Calculated properties

* Ge₂N₂O [I4/mmm]: r²SCAN cell volume V 131.7 Å³, number of formula units Z 2, volume per atom 13.17 Å³
* Ti₄CaSrPb₂O₁₂ [I4/mmm]: LDA unit cell volume (40 atoms) 459.0 Å³
* FeAu₂ScO₄ [C2/m]: r²SCAN volume of the conventional unit cell 210.5 Å³, number of atoms in the cell 16
* Cd₂CaAs₂ [P3̄m1]: GGA-PBE unit cell volume (5 atoms) 124.3 Å³
* KGaH2 [Cmcm]: LDA unit cell volume (16 atoms) 262.5 Å³
* CuAsCl4 [C2/m]: LDA unit cell volume 253.6 Å³, number of atoms in the cell 12
* GaNiTi [I4mm]: r2SCAN+rVV10 cell volume 80.49 Å³, number of formula units Z 2
* VNbCrN₃ [P6̄2c]: GGA-PBE volume of the unit cell (12 atoms) 121.8 Å³, volume per atom 10.15 Å³
* LiAlSnSe4 [I-4]: GGA-PBEsol unit cell volume 361.8 Å³, number of formula units Z 2, volume per atom 25.85 Å³
* cubic TiBaO₃: LDA volume of the unit cell 61.72 Å³, number of formula units Z 1
* Al₂In₄NSb₅ [Pm]: MACE-MPA-0 (machine-learned potential) unit cell volume 359.0 Å³, number of atoms in the cell 12
* CrSi2 [Fddd]: r²SCAN cell volume (24 atoms) 277.4 Å³
* Ca₂NaNTe [C2/m]: HSE unit cell volume 222.7 Å³, number of atoms in the cell 10
* VCoP2 [P-3m1]: r²SCAN unit cell volume (4 atoms) 51.84 Å³, volume per atom 12.96 Å³
* In [Pm3̄n]: rMS-RPBEl unit cell volume (8 atoms) 216.7 Å³
* BiLaZn₂O₆ [R3̄]: GGA-PBEsol cell volume (hexagonal axes, Z = 3) 425.1 Å³